Q: What does r2SCAN + spin-orbit coupling give for holes in SrAgBi (P63/mmc) (remark: The undoped crystal's own electrons and holes change the coefficient by 10 μV/K or more up to 10¹⁹ per cm³ at 300 K, up to 10²⁰ at 600 K and up to 10²⁰ at 900 K, and the second set's often at heavier doping and lower temperature too. Those values, of which some even have their sign reversed, hang on the overlap, and on giving electrons and holes the same relaxation time. r2SCAN can close a real gap)?
A: The Seebeck coefficient at 600 K and a carrier concentration of 1e+18 cm⁻³ is -71 μV K⁻¹, the Seebeck coefficient at 600 K and a carrier concentration of 1e+19 cm⁻³ is -58 μV K⁻¹ and the Seebeck coefficient at 600 K and a carrier concentration of 1e+20 cm⁻³ is 43 μV K⁻¹.